First-principles data

r²SCAN run on CePN3 (Cmcm) finished: formation energy = -1.30 eV/atom